Formula	Functional	Remark	Phonon entropy at 300 K [k_B per atom]	Phonon zero-point energy [meV/atom]
a-BaO–Bi2O3–SiO2 (10.6 mol% BaO, 42.3 mol% Bi2O3, 47.1 mol% SiO2)	r²SCAN+rVV10	a learned potential made the glass	2.92	68.3
a-Ta0.93Lu0.07O2.43	r²SCAN+rVV10	a learned potential made the glass	2.47	71.3
a-Sn0.05Ge0.26Se0.69	r²SCAN+rVV10	a learned potential made the glass	4.86	27.9
Co0.74Fe0.11Y0.1B0.05 metallic glass	DFT (r2SCAN)	a learned potential made the glass	3.70	36.4
a-Ta0.72W0.28O2.64	r²SCAN+rVV10	a learned potential made the glass	2.48	72.9
a-In0.84Zn0.16Ox	r²SCAN+rVV10	a learned potential made the glass	2.75	59.0
amorphous hafnium zirconium lanthanum magnesium oxynitride (Zr/(Hf+Zr+La+Mg) = 0.29, La/(Hf+Zr+La+Mg) = 0.21, Mg/(Hf+Zr+La+Mg) = 0.12, N/(N+O) = 0.4)	r²SCAN+rVV10	a learned potential made the glass	2.55	64.2
a-Sn0.75Zr0.11In0.09Zn0.05O1.905	r²SCAN+rVV10	a learned potential made the glass	2.37	67.9
a-Ge0.49Sb0.18Se0.33	r²SCAN+rVV10	a learned potential made the glass	4.82	26.1
amorphous Si85Sr15 oxynitride with 52% N	r²SCAN+rVV10	a learned potential made the glass	1.62	102
melt-quenched amorphous HfSiAlOx (Hf:Si:Al = 53:24:23)	r²SCAN+rVV10	a learned potential made the glass	2.09	81.4
a-Ge0.09As0.15Te0.56S0.2	r²SCAN+rVV10	a learned potential made the glass	5.34	25.0
amorphous silicon calcium magnesium boron oxynitride (Ca/(Si+Ca+Mg+B) = 0.15, Mg/(Si+Ca+Mg+B) = 0.13, B/(Si+Ca+Mg+B) = 0.11, N/(N+O) = 0.45)	r²SCAN+rVV10	a learned potential made the glass	1.64	101
amorphous silicon calcium magnesium oxynitride (Ca/(Si+Ca+Mg) = 0.17, Mg/(Si+Ca+Mg) = 0.11, N/(N+O) = 0.59)	r²SCAN+rVV10	a learned potential made the glass	1.60	98.7
a-Ag0.07Sb0.25Se0.68	r²SCAN+rVV10	a learned potential made the glass	5.47	21.7
a-Hf0.31Al0.3Si0.21Y0.18O1.76	r²SCAN+rVV10	a learned potential made the glass	2.08	81.1